SrGaH5 in Pnma
functional: r2SCAN
modulus of rigidity: 16.6 GPa
Young's modulus: 41.3 GPa
Poisson ratio (ν): 0.25
mass density: 3.06 g/cm^3
B: 26.7 GPa
universal anisotropic index: 0.28

α-BaZn2As2 in Pnma
functional: r²SCAN+rVV10
mass density: 6.09 g/cm^3
decomposition energy ΔEd (compound minus competing phases): -121 meV/atom
E_coh per atom: 3.19 eV/atom

YAg3Al in P21/m
functional: r2SCAN
Y-site Vzz: -2.45 ×10²¹ V/m²
η of the EFG at Y: 0.28
Al-site Vzz: -1.05 ×10²¹ V/m²
η of the EFG at Al: 0.09
Al quadrupolar coupling magnitude: 3.72 MHz
highest zero-field quadrupole resonance frequency of the Al nuclei: 1.11 MHz

KEuPdO3 in C2/m, at 300 K
functional: r2SCAN
frequency at 50% cumulative lattice thermal conductivity: 49 cm^-1
frequency at 90% cumulative lattice thermal conductivity: 163 cm^-1

ZnTe(110)/t-HfO2(100) heterostructure
functional: r²SCAN+rVV10 with HSE06 band edges
valence band offset of ZnTe with respect to HfO2: 2.89 eV
conduction band offset of ZnTe with respect to HfO2: -1.38 eV

Rb3Li2AuF9 in P-3m1
functional: r2SCAN
theoretical E_gap: 0.67 eV

α-quartz-type FePO4 in P3121, at 300 K
functional: r²SCAN+U
third-order force as a percentage of the second-order force for classical thermal displacements: 15

La2CrO2Se2 in P-1
functional: r2SCAN
effective electron mass at 20° to the [1−10] direction: 1.1 m₀
effective electron mass at 23° to the [10−1] direction: 1.7 m₀
effective electron mass at 5° to the [111] direction: 2.2 m₀

Na6Be8O11 in P-1
functional: r2SCAN
incompressibility: 74 GPa

hexagonal Eu2O3, at 600 K
functional: r2SCAN
median MFP of heat-carrying phonons: 8.9 nm
median group velocity of heat-carrying phonons: 2.9 km/s
κ-weighted median phonon relaxation time: 3.2 ps

K2ZnPH in P21/m
functional: r2SCAN
theoretical lowest direct bandgap: 2.41 eV

NiPtGa2 in C2/m
functional: r2SCAN
cell volume per atom: 14.8 Å³ per atom